First-principles data

We ran HSE06+SOC on monoclinic Bi$_3$AsTe$_3$ [P2$_1$/m] and found that its S (undoped, 300 K) is -67 uV/K, its S (undoped, 600 K) is -102 uV/K and its S (undoped, 900 K) is -113 uV/K. When tetragonal Pr$_2$BiN (praseodymium bismuth nitride) [P4/nmm] is calculated with r2SCAN+SOC (remark: The undoped crystal's own electrons and holes change the coefficient by 10 μV/K or more up to 10²⁰ per cm³ at 300 K, up to 10²¹ at 600 K and up to 10²¹ at 900 K, and the second set's often at heavier doping and lower temperature too. Those values, of which some even have their sign reversed, hang on the overlap, and on giving electrons and holes the same relaxation time. r2SCAN can close a real gap. In the DFT code and without spin-orbit coupling, HSE06 gives these bands no gap), the S$_a$ (undoped, 300 K) is -20 uV/K, the S$_a$ (undoped, 600 K) is -45 uV/K, the S$_a$ (undoped, 900 K) is -64 uV/K, the S$_c$ (undoped, 300 K) is 64 uV/K, the S$_c$ (undoped, 600 K) is 89 uV/K and the S$_c$ (undoped, 900 K) is 103 uV/K. We ran HSE06+SOC on Ba2BiO4 [P1] and found that its Seebeck coeff. (intrinsic, 3rd most conductive direction, 300 K) is -320 uV/K, its Seebeck coeff. (intrinsic, 3rd most conductive direction, 600 K) is -30 uV/K and its Seebeck coeff. (intrinsic, 3rd most conductive direction, 900 K) is 74 uV/K. We ran HSE06+SOC on tetragonal intermetallic Zr$_3$Pd$_4$Bi$_4$ [I-42m] and found that its S$_a$ (undoped, 300 K) is -284 uV/K, its S$_a$ (undoped, 600 K) is -129 uV/K, its S$_a$ (undoped, 900 K) is -89 uV/K, its S$_c$ (undoped, 300 K) is -618 uV/K, its S$_c$ (undoped, 600 K) is -300 uV/K and its S$_c$ (undoped, 900 K) is -255 uV/K. We ran HSE06+SOC on LiRh2Si2 [P4/mbm] and found that its S$_a$ (undoped, 300 K) is 1 uV/K, its S$_a$ (undoped, 600 K) is 2 uV/K, its S$_a$ (undoped, 900 K) is 2 uV/K, its S$_c$ (undoped, 300 K) is 1 uV/K, its S$_c$ (undoped, 600 K) is 2 uV/K and its S$_c$ (undoped, 900 K) is 3 uV/K. We ran HSE06+SOC on cubic SrPdSi (strontium palladium silicide) [P2$_1$3] and found that its S (undoped, 300 K) is 8 uV/K, its S (undoped, 600 K) is 17 uV/K and its S (undoped, 900 K) is 25 uV/K. We ran HSE06+SOC on orthorhombic CuInZrSe$_2$S [Cmcm] and found that its S$_a$ (undoped, 600 K) is -514 uV/K, its S$_a$ (undoped, 900 K) is -376 uV/K, its thermopower S (undoped, b direction, 600 K) is 694 uV/K, its thermopower S (undoped, b direction, 900 K) is 515 uV/K, its S$_c$ (undoped, 600 K) is 618 uV/K and its S$_c$ (undoped, 900 K) is 493 uV/K. We ran r2SCAN+SOC on Ag2MgSnTe4 [I-4] (remark: The undoped crystal's own electrons and holes change the coefficient by 10 μV/K or more up to 10¹⁸ per cm³ at 600 K and up to 10¹⁹ at 900 K, and the second set's often at heavier doping and lower temperature too. Those values, of which some even have their sign reversed, hang on the gap, and on giving electrons and holes the same relaxation time. r2SCAN usually makes a gap too narrow. HSE06 gives these bands a gap of 0.89 eV) and found that its S$_a$ (undoped, 300 K) is -550 uV/K, its S$_a$ (undoped, 600 K) is -240 uV/K, its S$_a$ (undoped, 900 K) is -141 uV/K, its S$_c$ (undoped, 300 K) is -434 uV/K, its S$_c$ (undoped, 600 K) is -164 uV/K and its S$_c$ (undoped, 900 K) is -32 uV/K.